First-principles data

With GGA-PBE, we obtain for yuanjiangite (AuSn) a unit-cell volume of 95.38 Å³ and a number of formula units Z of 2.

Calculations on BiGaO3 [Pcca] with r2SCAN+rVV10 yield a unit cell volume (20 atoms) of 273.8 Å³ and a volume per atom of 13.69 Å³.